Simulation summary

tetragonal Nb6RhPd (space group I4/mmm, no. 139); DFT-r2SCAN; energy above hull 83 meV/atom; cohesive energy 6.19 eV/atom; states at Fermi level 1.04 per eV per atom; unenhanced Sommerfeld coefficient 19.60 mJ/(mol K²); density 9.30 g/cm³
cubic GdRh4Cd (space group F-43m, no. 216); DFT-r2SCAN; energy above hull 1 meV/atom; cohesive energy 4.90 eV/atom; states at Fermi level 0.83 per eV per atom; unenhanced Sommerfeld coefficient 11.76 mJ/(mol K²); density 11.07 g/cm³